Computed values

formula; space group; functional; result
cubic Fe3Ir; Pm-3n; SevenNet-0 (machine-learned potential); "unit cell volume 101.3 Å³; number of atoms in the cell 8; volume per atom 12.67 Å³"
tetragonal AgCrOF4; P4/n; r2SCAN; conventional cell volume (Z = 2) 205.4 Å³
orthorhombic Pd3C2; Immm; r2SCAN; "unit cell volume (10 atoms) 124.6 Å³; volume per atom 12.46 Å³"
orthorhombic HfCrB4; Cmmm; r2SCAN; unit cell volume (Z = 4) 213.1 Å³
orthorhombic Cu2Al; Cmcm; r2SCAN; conventional cell volume (Z = 4) 147.4 Å³
monoclinic Ag2CdSiSe3S; Pc; r2SCAN+rVV10; "unit cell volume (16 atoms) 390.4 Å³; volume per atom 24.40 Å³"
orthorhombic Ti2RuCN2; Imm2; MACE-MPA-0 (machine-learned potential); "volume of the unit cell 111.7 Å³; number of atoms in the cell 12; volume per atom 9.309 Å³"
MgTiO3; Cmcm; rigid-ion Morse (force field); conventional cell volume (20 atoms) 201.5 Å³